Pb(IO3)2 [Pbcn]
functional: r2SCAN+rVV10
EFG Vzz (Pb): -13.8 ×10²¹ V/m²
(Vxx − Vyy)/Vzz at the Pb site: 0.38
EFG Vzz (I): -55.2 ×10²¹ V/m²
(Vxx − Vyy)/Vzz at the I site: 0.11
absolute value of the nuclear quadrupole coupling constant of iodine: 919 MHz
highest I NQR frequency: 275 MHz

BO₃SbSr₃ [P6₃/mmc]
functional: r2SCAN
elastic stiffness constant C11: 129 GPa
elastic stiffness constant C12: 37.4 GPa
elastic stiffness constant C13: 27.9 GPa
elastic stiffness constant C33: 85.5 GPa
elastic stiffness constant C44: 33.5 GPa

Cl [Cmce]
functional: r2SCAN+rVV10 shifted to the HSE06 gap
long-wavelength limit of the optical refractive index n∞: 1.93
ion-clamped dielectric constant: 3.72
n(589 nm): 2.00
Δn(λ → ∞): 0.713
Δn(589 nm): 0.827
νd: 16

C₂Nb₄Pt [Cmcm]
functional: r2SCAN
EFG Vzz (C): -0.25 ×10²¹ V/m²

Se₂SnSr [Pmn2₁]
functional: r2SCAN+rVV10
electron effective mass for density of states calculations: 1.0 m_e
conduction-band effective DOS at 300 K: 2.5e+19 cm^-3
energy separation to the next conduction band: 0.08 eV
hole eff. mass: 0.24 m_e
hole DOS effective mass: 0.72 m_e
effective density of states in the valence band at 300 K: 1.5e+19 cm^-3

Cl₆Cs₂RbU [Pmmn]
functional: r2SCAN+U
saturation magnetization: 0.085 T

AgCr₂S₄ [Fd3̄m], two-up, two-down spin sequence
functional: PBEsol
maximum local spin moment: 2.518 μ_B
E − E(FM start): 102.6 meV per Cr atom
near-Fermi-level density of states (DOS, window half-width ≈ 0.4 eV): 0.579 states/eV per atom

C₄Si₁₉ [P4̄3n], temperature: 300
functional: Boltzmann equation in r2SCAN
average κL at 300 K (BTE, r2SCAN): 53.42 W m-1 K-1
r2SCAN BTE phonon thermal conductivity κph in the direction of poorest heat conduction at 300 K: 53.42 W m-1 K-1
κL,max/κL,min at 300 K (r2SCAN, BTE): 1.00
average phonon linewidth-to-frequency ratio at 300 K from the Boltzmann transport equation with r2SCAN: 0.32 %
wave-like tunneling fraction of the lattice thermal conductivity at 300 K from the Boltzmann transport equation with r2SCAN: 0.93 %